First-principles data

[r2SCAN] barium aluminosilicate (BaAl2Si2O8) [P-3m1, No. 164]: main component V_zz of the EFG tensor at Ba = 9.74 ×10²¹ V/m², (V_xx − V_yy)/V_zz at the Ba site = 0.00, magnitude of the Ba quadrupole coupling constant = 55.6 MHz, highest-frequency Ba NQR line = 27.8 MHz, main component V_zz of the EFG tensor at Al = -0.71 ×10²¹ V/m², (V_xx − V_yy)/V_zz at the Al site = 0.00
[r2SCAN] Ni4Mo [I4/m, No. 87]: main component V_zz of the EFG tensor at Mo = -1.58 ×10²¹ V/m², (V_xx − V_yy)/V_zz at the Mo site = 0.00, magnitude of the Mo quadrupole coupling constant = 0.841 MHz, highest-frequency Mo NQR line = 0.252 MHz, main component V_zz of the EFG tensor at Ni = -1.82 ×10²¹ V/m², (V_xx − V_yy)/V_zz at the Ni site = 0.53
[r2SCAN] Zn5Pd3Ba2 [Ibam, No. 72]: main component V_zz of the EFG tensor at Ba = -0.63 ×10²¹ V/m², (V_xx − V_yy)/V_zz at the Ba site = 0.69, magnitude of the Ba quadrupole coupling constant = 3.59 MHz, highest-frequency Ba NQR line = 1.93 MHz
[r²SCAN+rVV10] CsErZnTe3 [Cmcm]: main component V_zz of the EFG tensor at Cs = 3.95 ×10²¹ V/m², (V_xx − V_yy)/V_zz at the Cs site = 0.35, magnitude of the Cs quadrupole coupling constant = 0.328 MHz, highest-frequency Cs NQR line = 0.069 MHz, main component V_zz of the EFG tensor at Zn = -2.62 ×10²¹ V/m², (V_xx − V_yy)/V_zz at the Zn site = 0.57